First-principles data

Calculations on hafnium silicate (HfSiO4) [P2] with MACE-MPA-0 (machine-learned potential) yield a conventional cell volume of 336.6 Å³, a number of atoms in the cell of 18 and a volume per atom of 18.70 Å³.
With DFT (r2SCAN), we obtain for O6 Os2 Sr1 [P6_3/mcm] a conventional cell volume (18 atoms) of 254.2 Å³.
Calculations on Co15 W4 [P6_3/m] with DFT (r2SCAN) yield a conventional cell volume of 435.1 Å³ and a number of formula units Z of 2.
Calculations on Ga1 Hf2 N5 Sr2 [P3m1] with DFT (r2SCAN) yield a conventional cell volume of 137.6 Å³ and a number of formula units Z of 1.
With PET-OMAD-S (machine-learned potential), we obtain for Os1 P4 Si4 [P1] a conventional cell volume of 150.0 Å³, a number of atoms in the cell of 9 and a volume per atom of 16.66 Å³.
Calculations on rubidium tetrachlorozincate (Rb2ZnCl4) [I4/mmm] with DFT (LDA) yield a conventional cell volume (Z = 2) of 361.2 Å³ and a volume per atom of 25.80 Å³.
Calculations on Co6 Ge2 Si1 [P-62m] with DFT (PBEsol) yield a conventional cell volume (9 atoms) of 99.09 Å³.
Calculations on MgS [F-43m] with B3LYP yield a conventional cell volume of 184.7 Å³ and a number of atoms in the cell of 8.